DFT results

* Ga2SrSe2S2 (Cccm): the Bethe-Salpeter equation (on r2SCAN's bands) Eb^BSE (lowest singlet exciton) 0.228 eV, splitting between the lowest singlet and the first non-dark singlet 228 meV
* HoRbBr4 (C2/c): the Bethe-Salpeter equation (on r2SCAN's bands) Eb^BSE (lowest singlet exciton) 1.685 eV, singlet–triplet energy gap ΔEST 137.1 meV, lowest bright exciton oscillator strength for optimally polarised light 0.7 per nm³, total oscillator strength f_tot of the first bright exciton 0.23 per nm³, splitting between the lowest singlet and the first non-dark singlet 169 meV, energy of the first bright exciton relative to the lowest singlet exciton 363 meV
* PdBa3O4 (Immm): the Bethe-Salpeter equation (on r2SCAN's bands) Eb^BSE (lowest singlet exciton) 1.513 eV, singlet–triplet energy gap ΔEST 412.1 meV, lowest bright exciton oscillator strength for optimally polarised light 1.3 per nm³, total oscillator strength f_tot of the first bright exciton 0.43 per nm³, splitting between the lowest singlet and the first non-dark singlet 1224 meV, energy of the first bright exciton relative to the lowest singlet exciton 1234 meV
* CuSr2O2Cl (R-3m), gap: HSE06: the Bethe-Salpeter equation (on r2SCAN's bands) Eb^BSE (lowest singlet exciton) 1.377 eV, energy of the first bright exciton relative to the lowest singlet exciton 63 meV, splitting between the lowest singlet and the first non-dark singlet 63 meV, total oscillator strength f_tot of the first bright exciton 0.11 per nm³, lowest bright exciton oscillator strength for optimally polarised light 0.2 per nm³, singlet–triplet energy gap ΔEST 319.6 meV